Computed values

crystal  symmetry  method  remark  bulk over shear modulus  longitudinal sound speed [km/s]  transverse sound speed [km/s]  mean sound speed [km/s]  Debye temperature [K]  minimum lattice thermal conductivity [W/(m K)]
Sc2CoPt  P4/mmm  r²SCAN  metallic, and in good metals electrons carry most of the heat  2.07  4.92  2.66  2.97  347  0.87
InGeO3  P-31m  r²SCAN  -  2.42  5.78  2.98  3.34  407  1.1
MgP3Pt7Sr2  I-4m2  r²SCAN  metallic, and in good metals electrons carry most of the heat  2.61  4.32  2.17  2.44  280  0.72
La5AlS4  I4/m  r²SCAN+rVV10  metallic, and in good metals electrons carry most of the heat  1.85  4.88  2.73  3.04  303  0.64
AlFeRuV  F-43m  r²SCAN  -  1.70  7.45  4.28  4.75  612  1.7
AgCu2Se4Ta  P-42m  r²SCAN+rVV10  -  1.88  3.06  1.71  1.90  196  0.43
L21 Cu2InLa  -  r²SCAN  metallic, and in good metals electrons carry most of the heat  3.31  3.76  1.74  1.96  215  0.54
Ca2O7Rh2  Fd-3m  r²SCAN  metallic, and in good metals electrons carry most of the heat  2.03  7.32  3.99  4.45  579  1.6
CGe2La2Mn2  C2/m  r²SCAN  metallic, and in good metals electrons carry most of the heat  1.46  4.86  2.90  3.21  355  0.82
Co2Ge4Y3  C2/m  r²SCAN  metallic, and in good metals electrons carry most of the heat  1.62  5.18  3.01  3.34  374  0.88
As2CaPd  Cmcm  r²SCAN  metallic, and in good metals electrons carry most of the heat  3.94  4.24  1.85  2.09  226  0.58
La2Nb2O5S2  I4/mmm  r²SCAN  metallic, and in good metals electrons carry most of the heat  2.39  6.18  3.20  3.59  414  1.1
AgF3Zn  Pm-3m  r²SCAN  -  3.21  4.81  2.25  2.54  324  0.95
Co2In3  C2/m  r²SCAN  metallic, and in good metals electrons carry most of the heat  1.92  4.17  2.31  2.57  291  0.70
CoRuAlSi  Pmmm  r²SCAN  metallic, and in good metals electrons carry most of the heat  1.73  7.42  4.24  4.72  617  1.7
C13H15BrO3  P21  r²SCAN+rVV10  -  2.38  3.29  1.71  1.91  267  0.82